DFT results

Task: estimate the r2SCAN result for Sr2AlO3H in I4mm (+3% biaxial strain in the (110) plane).
Answer: calculated smallest direct gap 4.661 eV

Q: What does HSE06 give for MgPb4S5 in R-3m (-1% uniaxial strain along [11-20])?
A: The calculated smallest direct gap is 1.071 eV, the energy relative to the unstrained cell is 0.530 meV/atom and the uniaxial stress, positive in tension is -0.649 GPa.